First-principles data

Calculations on Y2Ru2Sn [C2/c] with r2SCAN yield a single-crystal elastic constant C44 of 35.0 GPa, a single-crystal elastic constant C55 of 43.2 GPa, a single-crystal elastic constant C66 of 52.6 GPa, a single-crystal elastic constant C15 of -21.5 GPa, a single-crystal elastic constant C25 of 2.7 GPa and a single-crystal elastic constant C35 of -2.8 GPa.
Calculations on ordered Nb2Ge0.5Si0.5N [P-6m2, #187] with PET-OMAD-S (machine-learned potential) yield an E_form of -0.83 eV atom⁻¹.